First-principles data

Task: estimate the mBEEF result for Ce₂FeRuSi₂ (P4̄m2) (remark: doubtful: it includes the strain energy of another functional's geometry).
Answer: heat of formation -0.6 eV atom⁻¹

Q: What does r2SCAN+rVV10 give for Pb₂CdO₂Br₂ (C2/m) (calculated at 600 K)?
A: The 50% thermal conductivity accumulation frequency is 33 cm^-1 and the 90% thermal conductivity accumulation frequency is 124 cm^-1.

Q: What does DFT (r2SCAN) give for RuO(SO₄) (C2/c) (remark: without LO-TO splitting)?
A: The highest optical phonon frequency at Γ is 1138 cm^-1.

Q: What does r2SCAN + SOC give for Mn₃CoAs₄ (P2/m)?
A: The Co orbital magnetic moment (spin quantization axis along b) is 0.052 μB.